Calculated properties

Task: estimate the DFT-r2SCAN result for Cu2B2S2TeSe (space group C2).
Answer: volume of the unit cell (16 atoms) 263.9 Å³ and volume per atom 16.49 Å³

Q: What does DFT-r2SCAN give for K3BiS3 (space group P213)?
A: The conventional cell volume is 852.3 Å³ and the number of atoms in the cell is 28.

Task: estimate the DFT-PBE result for ZrHfSnSrO6 (space group R3m).
Answer: unit cell volume (hexagonal axes) 439.8 Å³ and number of formula units Z 3

Task: estimate the DFT-r2SCAN result for Sr12Ag2MgIn (space group Cmmm).
Answer: conventional cell volume (Z = 2) 1408 Å³

Q: What does r²SCAN+D4 give for CsNC (space group Amm2)?
A: The conventional cell volume is 151.2 Å³ and the number of atoms in the cell is 6.

Q: What does DFT (LDA) give for CuTiO2 (copper titanium oxide) (space group R-3m)?
A: The unit cell volume (hexagonal axes, Z = 3) is 126.9 Å³ and the volume per atom is 10.57 Å³.

Q: What does DFT-PBE give for LiTlSe2 (lithium thallium selenide) (space group I-42d)?
A: The conventional cell volume is 451.2 Å³, the number of formula units Z is 4 and the volume per atom is 28.20 Å³.

Q: What does DFT-r2SCAN give for intermetallic Pt5Al3 (space group Pbam)?
A: The unit-cell volume (16 atoms) is 232.5 Å³.

Q: What does AM05 give for Cd3Hg3S2Se4 (space group P3m1)?
A: The unit-cell volume is 333.3 Å³ and the number of atoms in the cell is 12.

Task: estimate the MACE-MPA-0 (machine-learned potential) result for Ti4O2PSe (space group P-6m2).
Answer: unit cell volume 101.5 Å³, number of formula units Z 1 and volume per atom 12.68 Å³

Q: What does DFT-PBE give for intermetallic La2ScNb (space group Pmm2)?
A: The unit cell volume is 113.5 Å³ and the number of atoms in the cell is 4.

Task: estimate the SevenNet-0 (machine-learned potential) result for In2NAs (space group R3m).
Answer: unit cell volume (hexagonal axes, 12 atoms) 266.2 Å³

Q: What does DFT-PBE give for HfTiN2 (hafnium titanium nitride) (space group Pmmn)?
A: The unit-cell volume is 85.52 Å³ and the number of atoms in the cell is 8.

Q: What does PET-OMAD-S (machine-learned potential) give for La4Ga3 (space group R-3)?
A: The volume of the conventional unit cell (hexagonal axes) is 1090 Å³, the number of atoms in the cell is 42 and the volume per atom is 25.94 Å³.

Q: What does DFT-r2SCAN give for La2O (lanthanum oxide) (space group P4/mmm)?
A: The volume of the unit cell is 69.23 Å³, the number of atoms in the cell is 3 and the volume per atom is 23.08 Å³.

Task: estimate the DFT-PBEsol result for CoPdGe4 (cobalt palladium germanide) (space group R-3m).
Answer: cell volume V (hexagonal axes) 290.1 Å³ and number of formula units Z 3

Task: estimate the MACE-MPA-0 (machine-learned potential) result for Ga5Al3N7Sb (space group P3m1).
Answer: volume of the unit cell 206.9 Å³ and number of atoms in the cell 16

Task: estimate the SevenNet-0 (machine-learned potential) result for InAlO3 (indium aluminum oxide) (space group R3c).
Answer: unit cell volume (hexagonal axes, Z = 6) 316.8 Å³ and volume per atom 10.56 Å³

Q: What does DFT-PBEsol give for BiAlO3 (bismuth aluminum oxide) (space group R-3)?
A: The unit-cell volume (hexagonal axes) is 423.8 Å³, the number of atoms in the cell is 30 and the volume per atom is 14.13 Å³.

Task: estimate the DFT-r2SCAN result for intermetallic Ca5Au10Cd2 (space group Cmce).
Answer: conventional cell volume 1450 Å³, number of atoms in the cell 68 and volume per atom 21.33 Å³

Task: estimate the DFT-PBEsol result for intermetallic W3Ag2 (space group C2/m).
Answer: unit-cell volume (Z = 2) 158.7 Å³ and volume per atom 15.87 Å³

Q: What does DFT-r2SCAN give for SnLi2GeS4 (space group Cm)?
A: The unit cell volume is 345.2 Å³ and the number of atoms in the cell is 16.

Task: estimate the DFT-r2SCAN result for PdSiO3 (space group R-3).
Answer: unit cell volume (hexagonal axes, 90 atoms) 1494 Å³

Q: What does SevenNet-0 (machine-learned potential) give for LaPd2P2 (lanthanum palladium phosphide) (space group Fmmm)?
A: The cell volume is 357.2 Å³ and the number of formula units Z is 4.

Q: What does DFT-r2SCAN give for intermetallic La3RuCu (space group P-1)?
A: The unit cell volume is 275.3 Å³ and the number of formula units Z is 2.

Q: What does GFN1-xTB (tight binding) give for Sn2Ge3Si3 (space group Cm)?
A: The unit cell volume is 401.3 Å³ and the number of formula units Z is 2.

Q: What does r²SCAN+rVV10 give for GaCuGeP3 (space group C2)?
A: The volume of the unit cell (Z = 26) is 2916 Å³ and the volume per atom is 18.69 Å³.

Task: estimate the DFT-PBEsol result for AgBiO2 (silver bismuth oxide) (space group R-3m).
Answer: unit cell volume (hexagonal axes) 178.9 Å³ and number of atoms in the cell 12

Q: What does MACE-MPA-0 (machine-learned potential) give for intermetallic USn (space group R-3m)?
A: The conventional cell volume (hexagonal axes) is 143.2 Å³ and the number of formula units Z is 3.

Q: What does MACE-MPA-0 (machine-learned potential) give for TaHfC (space group P3m1)?
A: The unit cell volume (3 atoms) is 44.87 Å³.

Task: estimate the DFT-r2SCAN result for Zr4Ru2N (zirconium ruthenium nitride) (space group Fd-3m).
Answer: unit cell volume 1889 Å³, number of formula units Z 16 and volume per atom 16.87 Å³

Q: What does r²SCAN+U give for Ni10Ge3O16 (space group R-3m)?
A: The cell volume (hexagonal axes, Z = 3) is 855.2 Å³.